Calculated properties

Compound  Space group  Functional  Result
Sn3S2Se  Immm  DFT-r2SCAN  unit cell volume (12 atoms) 305.5 Å³
Cu$_{4}$GeO$_{4}$  I$\bar{4}$m2, no. 119  r2SCAN+U  cell volume (18 atoms) 251.8 Å³; volume per atom 13.99 Å³
RbScMnCl6  P312  MACE-MPA-0 (machine-learned potential)  cell volume 310.7 Å³; number of formula units Z 1
Ni$_{3}$In$_{2}$Sn$_{3}$  R$\bar{3}$m, no. 166  DFT-PBEsol  unit cell volume (hexagonal axes, 24 atoms) 443.3 Å³
KAg2PSeS3  Cm  DFT-r2SCAN  conventional cell volume (Z = 2) 376.2 Å³
fcc Ir  Fm-3m  TPSS  unit cell volume 57.35 Å³; number of atoms in the cell 4; volume per atom 14.34 Å³
ordered Hf$_{0.5}$Zr$_{0.5}$  P$\bar{6}$m2, no. 187  rSCAN  cell volume 45.57 Å³; number of atoms in the cell 2
Rb$_{3}$Br$_{2}$Cl  Cmcm, no. 63  SevenNet-l3i5 (machine-learned potential)  cell volume (Z = 4) 1008 Å³